Calculated properties

r2SCAN+rVV10 gives C7H15NO4 (space group P21) an incompressibility of 20 GPa. GW (G₀W₀@r2SCAN) gives Ge4Te3Se (space group No. 160) a theoretical direct band gap of 0.52 eV, a quasiparticle weight at the valence band maximum of 0.76 and a quasiparticle weight at the conduction band minimum of 0.76.